r²SCAN predicts that Li<sub>4</sub>CrU<sub>3</sub>S<sub>8</sub> (C2/m) has a number of electrons in occupied 3d states per Cr atom of 4.7, a Cr 3d-band center vs. E<sub>F</sub> (occupied states) of -2.27 eV, a number of electrons in occupied 6d states per U atom of 2.3, a number of electrons in occupied 5f states per U atom of 3.0, a U 5f-band center vs. E<sub>F</sub> (occupied states) of -0.96 eV and a number of electrons in occupied 3p states per S atom of 4.7.
r²SCAN+rVV10 predicts that Tl<sub>2</sub>NpO<sub>2</sub>Cl<sub>4</sub> (C2/m) has a minimum neptunium–oxygen bond distance d<sub>min</sub> of 1.76 Å, a minimum neptunium–chlorine bond distance d<sub>min</sub> of 2.65 Å and a minimum thallium–oxygen bond distance d<sub>min</sub> of 3.11 Å.
r²SCAN gives PbFeIO6 (P312) a modulus of rigidity (G) of 41.7 GPa, a Young's modulus of 110 GPa, a Poisson ratio of 0.32, a density of 6.36 g/cc, a bulk modulus B of 92.4 GPa and a Ranganathan–Ostoja-Starzewski anisotropy index of 1.1.
PBEsol predicts that TiNb<sub>15</sub> (Pm-3m) (+2.4% biaxial strain in the (110) plane, other dimensions held) has a theoretical band gap of 0.00 eV.
r²SCAN predicts that NiRu (Pm-3m) has a mean density of states in a window of roughly ±0.2 eV centred on E<sub>F</sub> of 1.078 states/eV per atom and an avg. Fermi velocity v<sub>F</sub> of 4.600 10⁵ m/s.
r²SCAN gives Sr<sub>2</sub>ScAlO<sub>5</sub> (Ima2) a position of the strongest Raman peak of 87 1/cm, an area % of the strongest Raman peak of 23, a scattering efficiency of the strongest Raman line of 16 ×10⁻⁹ per cm per sr, a total Raman scattering efficiency of 69 ×10⁻⁹ per cm per sr and a mean ε<sub>∞</sub> of 3.50.
HSE06 predicts that Rb<sub>2</sub>KVH<sub>6</sub> (Fm-3m) has a theoretical band gap of 3.16 eV.
r²SCAN+rVV10 gives Li2SrCaI6 (R3) a number of electrons in occupied 5p states per I atom of 5.7 and an occupied I 5p band center relative to the valence band maximum of -1.21 eV.
r²SCAN gives Rh3Ir4Pt2 (C2/m) a Rh-4d N(E<sub>F</sub>) per eV per Rh atom of 1.28, an Ir-5d N(E<sub>F</sub>) per eV per Ir atom of 1.14 and a Pt-5d N(E<sub>F</sub>) per eV per Pt atom of 0.75.
r²SCAN gives SrPt<sub>2</sub>ZnSi<sub>2</sub> (P-3m1) an imaginary part of the interband dielectric function at 0.5 eV of 39, an imaginary part of the interband dielectric function at 0.75 eV of 19, an imaginary part of the interband dielectric function at 1 eV of 15, an imaginary part of the interband dielectric function at 1.25 eV of 11, an imaginary part of the interband dielectric function at 1.5 eV of 9.6 and an imaginary part of the interband dielectric function at 2 eV of 9.1.
LDA (VWN) predicts that substitutional Pb on the Pd site (PbPd) in TaPd (P4/nmm) (1 in 16) has a mean density of states in a window of roughly ±0.4 eV centred on E<sub>F</sub> of 0.704 states/eV per atom.
r²SCAN predicts that Y<sub>5</sub>CoAg<sub>4</sub> (P4/mmm) has a volume per atom of 23.0 Å³/atom.